DFT results

* orthorhombic Zr3N2 [Immm]: r2SCAN+SOC unit-cell volume 146.6 Å³, number of atoms in the cell 10
* trigonal Cd3SeTe2 [P3m1]: MACE-MPA-0 (machine-learned potential) conventional cell volume (Z = 1) 207.5 Å³
* hexagonal Ni3SrSi2 [P6/mmm]: SevenNet-0 (machine-learned potential) cell volume V (Z = 1) 90.74 Å³
* defect chalcopyrite Ga2HgSe4: GGA-PBEsol cell volume 357.0 Å³, number of atoms in the cell 14, volume per atom 25.50 Å³